At the DFT-PBEsol level, CoNiZn2 (Fm-3m, #225) shows a unit-cell volume (Z = 4) of 182.0 Å³.